Computed values

Within PBEsol, AuTh2N2 (I4/mmm) is found to have a lowest plasma frequency of any direction of 1.26 eV, a highest plasma frequency of any direction of 4.03 eV, a root-mean-square Fermi velocity of 4.98 10⁵ m/s, a resistivity times mean free path of 22.3 10⁻¹⁶ Ω m², a resistivity times mean free path, along the best axis of 15.6 10⁻¹⁶ Ω m² and a resistivity times mean free path, along the worst axis of 146.5 10⁻¹⁶ Ω m². Within r2SCAN, half-Heusler MgNiSb is found to have a lowest plasma frequency of any direction of 5.92 eV, a highest plasma frequency of any direction of 5.92 eV, a root-mean-square Fermi velocity of 7.22 10⁵ m/s, a resistivity times mean free path of 10.4 10⁻¹⁶ Ω m², a resistivity times mean free path, along the best axis of 10.4 10⁻¹⁶ Ω m² and a resistivity times mean free path, along the worst axis of 10.4 10⁻¹⁶ Ω m². CaTaN2 (P63/mmc) was studied in r2SCAN, where its lowest plasma frequency of any direction equals 3.91 eV, its highest plasma frequency of any direction equals 5.67 eV, its root-mean-square Fermi velocity equals 6.18 10⁵ m/s, its resistivity times mean free path equals 11.8 10⁻¹⁶ Ω m², its resistivity times mean free path, along the best axis equals 9.7 10⁻¹⁶ Ω m² and its resistivity times mean free path, along the worst axis equals 20.7 10⁻¹⁶ Ω m². Within r2SCAN, rhombohedral INi2Po2 (R-3m) is found to have a lowest plasma frequency of any direction of 1.60 eV, a highest plasma frequency of any direction of 4.15 eV, a root-mean-square Fermi velocity of 5.24 10⁵ m/s, a resistivity times mean free path of 21.3 10⁻¹⁶ Ω m², a resistivity times mean free path, along the best axis of 15.4 10⁻¹⁶ Ω m² and a resistivity times mean free path, along the worst axis of 93.9 10⁻¹⁶ Ω m². orthorhombic CaCdPt (Pnma) was studied in r2SCAN, where its lowest plasma frequency of any direction equals 4.24 eV, its highest plasma frequency of any direction equals 4.56 eV, its root-mean-square Fermi velocity equals 6.84 10⁵ m/s, its resistivity times mean free path equals 17.9 10⁻¹⁶ Ω m², its resistivity times mean free path, along the best axis equals 17.1 10⁻¹⁶ Ω m² and its resistivity times mean free path, along the worst axis equals 19.5 10⁻¹⁶ Ω m². Nb8Pd (Fmmm) was studied in PBEsol, where its lowest plasma frequency of any direction equals 4.07 eV, its highest plasma frequency of any direction equals 7.74 eV, its root-mean-square Fermi velocity equals 4.78 10⁵ m/s, its resistivity times mean free path equals 6.6 10⁻¹⁶ Ω m², its resistivity times mean free path, along the best axis equals 4.3 10⁻¹⁶ Ω m² and its resistivity times mean free path, along the worst axis equals 14.0 10⁻¹⁶ Ω m². cubic CRu3Th (Pm-3m) was studied in r2SCAN, where its lowest plasma frequency of any direction equals 4.75 eV, its highest plasma frequency of any direction equals 4.75 eV, its root-mean-square Fermi velocity equals 5.83 10⁵ m/s, its resistivity times mean free path equals 13.5 10⁻¹⁶ Ω m², its resistivity times mean free path, along the best axis equals 13.5 10⁻¹⁶ Ω m² and its resistivity times mean free path, along the worst axis equals 13.5 10⁻¹⁶ Ω m². Within r²SCAN+rVV10, low-temperature covellite (CuS) is found to have a lowest plasma frequency of any direction of 1.42 eV, a highest plasma frequency of any direction of 4.13 eV, a root-mean-square Fermi velocity of 5.22 10⁵ m/s, a resistivity times mean free path of 21.7 10⁻¹⁶ Ω m², a resistivity times mean free path, along the best axis of 15.2 10⁻¹⁶ Ω m² and a resistivity times mean free path, along the worst axis of 121.6 10⁻¹⁶ Ω m².